Simulation summary

According to DFT (r2SCAN), TaRh9Sn2 (P4/mmm) has a cell volume of 178.7 Å³ and a number of formula units Z of 1.

According to PET-OMat-S (machine-learned potential), ordered FeSn0.5Ge0.5 (P-6m2) has a conventional cell volume of 195.5 Å³, a number of atoms in the cell of 12 and a volume per atom of 16.29 Å³.

At the DFT (r2SCAN) level, Hf2TaBe2Ge2 (Immm) shows a unit cell volume of 210.1 Å³ and a number of atoms in the cell of 14.

According to PET-OMat-S (machine-learned potential), Ni4GeSi3 (Pm) has a unit-cell volume of 99.95 Å³ and a number of formula units Z of 1.

At the DFT (PBE) level, ZnGeN2 (P3m1) shows a cell volume of 47.78 Å³, a number of formula units Z of 1 and a volume per atom of 11.95 Å³.

At the r2SCAN+U+rVV10 level, Co2SbBr8 (C2/m) shows a volume of the conventional unit cell (Z = 2) of 673.4 Å³.

According to DFT (PBE), CrMoNi6 (Pmm2) has a cell volume (8 atoms) of 92.16 Å³ and a volume per atom of 11.52 Å³.

According to DFT (PBE), ordered Si0.5Sn0.5 (P63mc) has a cell volume (4 atoms) of 111.8 Å³.

At the r2SCAN+rVV10 level, BiIr2O6 (P-31m) shows a volume of the conventional unit cell (Z = 1) of 114.0 Å³.

At the rev-vdW-DF2 level, KAsS2 (C2/c) shows a unit cell volume of 443.4 Å³, a number of atoms in the cell of 16 and a volume per atom of 27.71 Å³.

At the DFT (PBE) level, InI (Pm-3m) shows a conventional cell volume of 75.60 Å³ and a number of formula units Z of 1.

According to DFT (r2SCAN), β-MoGe2 (I4/mmm) has a cell volume (Z = 2) of 90.24 Å³.

According to r2SCAN+rVV10, TlTiTe2 (R3m) has a conventional cell volume (hexagonal axes, Z = 3) of 338.5 Å³ and a volume per atom of 28.21 Å³.

At the DFT (r2SCAN) level, FeIr7 (Fm-3m) shows a conventional cell volume (Z = 4) of 448.9 Å³.

At the EAM (force field) level, Fe (Fm-3m) shows a unit cell volume (4 atoms) of 46.88 Å³.

According to rev-vdW-DF2, GaS (R-3m) has a unit cell volume (hexagonal axes, 12 atoms) of 263.0 Å³.

According to DFT (PBEsol), TiV (P-6m2) has a conventional cell volume of 29.90 Å³ and a number of formula units Z of 1.

According to DFT (PBEsol), Si7C (Cm) has a unit-cell volume (16 atoms) of 275.5 Å³.

According to optB88-vdW, BaMgFeH6 (F-43m) has a volume of the unit cell (36 atoms) of 389.7 Å³.

At the DFT (r2SCAN) level, HfTa2CoB3 (Cmcm) shows a unit cell volume (28 atoms) of 321.2 Å³.

According to DFT (PBEsol), NaAg2 (Fd-3m) has a unit cell volume (24 atoms) of 483.8 Å³.

At the DFT (r2SCAN) level, Zr6Ru7Ga16 (Fm-3m) shows a conventional cell volume of 1871 Å³ and a number of atoms in the cell of 116.

According to DFT (r2SCAN), spinel Ni3Se4 has a conventional cell volume (Z = 8) of 984.5 Å³ and a volume per atom of 17.58 Å³.

At the DFT (PBE) level, LaNbO4 (I41/a) shows a unit-cell volume of 346.9 Å³, a number of atoms in the cell of 24 and a volume per atom of 14.45 Å³.